Simulation summary

We ran DFT (r2SCAN) on Sr2NbWN5 in Cmc21 and found that its principal EFG component Vzz at the Nb site is 7.82 ×10²¹ V/m², its η of the EFG at Nb is 0.82, its absolute value of the nuclear quadrupole coupling constant of niobium is 60.5 MHz, its highest zero-field quadrupole resonance frequency of the Nb nuclei is 9.52 MHz, its principal EFG component Vzz at the W site is -22.8 ×10²¹ V/m² and its η of the EFG at W is 0.73. When amorphous Zn56Ga26Sn18 oxide is calculated with r2SCAN+rVV10 (remark: a learned potential made the glass), the average Born effective charge of Ga is 2.93 e, the average Born effective charge of O is -2.05 e, the average Born effective charge of Sn is 3.96 e and the average Born effective charge of Zn is 2.16 e.